{"compound": "VTe2", "space_group": "P-3m1", "method": "PBEsol+DMFT", "electronic heat capacity coefficient γ [mJ/(mol K²)]": 21.573}
{"compound": "RhNb8", "space_group": "I4/mmm", "method": "PBEsol+DMFT", "electronic heat capacity coefficient γ [mJ/(mol K²)]": 20.448}
{"compound": "RhGaCuO4", "space_group": "P4122", "method": "r²SCAN", "vibrational entropy (50 K) [J/(mol K)]": 8.4, "vibrational entropy (100 K) [J/(mol K)]": 31.5, "vibrational entropy (200 K) [J/(mol K)]": 83.3, "vibrational entropy (298 K) [J/(mol K)]": 130.9, "vibrational entropy (600 K) [J/(mol K)]": 235.2, "vibrational entropy (1000 K) [J/(mol K)]": 320.6}
{"compound": "Co4Rh", "space_group": "R-3m", "method": "PBEsol+DMFT", "electronic heat capacity coefficient γ [mJ/(mol K²)]": 68.45}
{"compound": "Sn2Ti2Sc2O", "space_group": "I4/mmm", "method": "r²SCAN", "energy above hull [meV/atom]": 83, "cohesive energy [eV/atom]": 5.09, "states at Fermi level [per eV per atom]": 0.55, "unenhanced Sommerfeld coefficient [mJ/(mol K²)]": 9.17, "density [g/cm³]": 5.59, "formation energy with spin-orbit coupling [eV/atom]": -1.264}
{"compound": "HfNi8", "space_group": "I4/mmm", "system": "(110) surface, 10.7 Å film", "method": "PBEsol+DMFT", "electronic heat capacity coefficient γ [mJ/(mol K²)]": 93.78}
{"compound": "monoclinic ZrO2", "measured": "heat capacity = 56.1 J/(mol K) (baddeleyite, 298 K)", "method": "r2SCAN, quasi-harmonic to first order, at constant pressure, with the electrons' part, if any", "heat capacity at constant pressure at 300 K by r2SCAN [J/(mol K)]": 57.0}
{"compound": "PdNi2Ga", "space_group": "P4/mmm", "method": "PBEsol+DMFT", "electronic heat capacity coefficient γ [mJ/(mol K²)]": 25.824}